First-principles data

HfTe5 (Cmcm)
functional: DFT-r2SCAN
unit cell volume (24 atoms): 851.3 Å³

Zr3InN4 (Pm-3m)
functional: DFT-PBE
unit cell volume: 100.5 Å³
number of formula units Z: 1